| Crystal | Symmetry | System | Functional | Heat capacity at constant volume (Cv) [MJ/(m³ K)] |
|---|---|---|---|---|
| K2Zn2Si8O19 | C2 | at 300 K | DFT-r2SCAN | 2.01 |